Calculations on K2Au2SnS4 in P-1 with vdW-DF-cx yield a unit cell volume (Z = 2) of 479.5 Å³ and a volume per atom of 26.64 Å³. Calculations on ZrSi (zirconium monosilicide) in Fm-3m with r2SCAN yield a unit-cell volume (8 atoms) of 157.7 Å³.